Simulation summary

[RPBE] CaBe2Ge2-type LaNi2As2, (112) surface (remark: on (112), next to La and Ni): activation barrier Ea for dissociating gaseous CO2 on the surface, calculated with the RPBE functional = 0.54 eV, RPBE activation energy for CO2* dissociation = 1.23 eV, transition-state energy ETS for dissociative adsorption of CO2 with the RPBE functional = 0.54 eV